When MgCdBe₂S₄ [P222₁] is calculated with r2SCAN, the cell volume V (16 atoms) is 297.4 Å³ and the volume per atom is 18.59 Å³. We ran optB88-vdW on SnPtO4 [Cmmm] and found that its unit-cell volume is 145.4 Å³, its number of atoms in the cell is 12 and its volume per atom is 12.12 Å³. We ran PBE on Cu2B2SeS3 [Pmn21] and found that its cell volume V (16 atoms) is 240.0 Å³ and its volume per atom is 15.00 Å³. We ran PBE on Rb₂MgBe₂S₄ [C222] and found that its unit cell volume is 412.4 Å³ and its number of atoms in the cell is 18. We ran r²SCAN+rVV10 on TiSTe [P2/m] and found that its cell volume V is 140.6 Å³ and its number of formula units Z is 2. We ran MS2 on perovskite PrScO₃ and found that its cell volume V (Z = 4) is 260.4 Å³. We ran PET-OMat-S (machine-learned potential) on FePt₅ [P4/mmm] and found that its unit-cell volume (Z = 1) is 90.46 Å³. We ran r²SCANh on GaNbO₄ [C2/m] and found that its unit-cell volume is 295.9 Å³, its number of atoms in the cell is 24 and its volume per atom is 12.33 Å³. When fluorite-type PtSn2 [Fm-3m] is calculated with PBE, the conventional cell volume (Z = 4) is 280.1 Å³. We ran r2SCAN on Ta₂NbVO₁₀ [Pm] and found that its cell volume V is 229.3 Å³ and its number of formula units Z is 1. When rhombohedral Bi2Te3 [R-3m] is calculated with LDA, the volume of the unit cell (hexagonal axes) is 493.5 Å³ and the number of formula units Z is 3. We ran r2SCAN on Li2Sc(HPO4)(PO4) [P21] and found that its volume of the conventional unit cell is 296.0 Å³ and its number of formula units Z is 2. When WO₃ [Cmcm] is calculated with PBE+D3(BJ), the unit cell volume (Z = 4) is 261.2 Å³. We ran r²SCAN+rVV10 on SnSSe [P-3m1] and found that its volume of the conventional unit cell is 147.8 Å³ and its number of formula units Z is 2. When Sm₂FeGe₄ [Amm2] is calculated with HSE06, the volume of the conventional unit cell is 295.6 Å³ and the number of formula units Z is 2. When wurtzite LiBr [P63mc] is calculated with PBE+D3(BJ), the cell volume is 98.11 Å³ and the number of atoms in the cell is 4.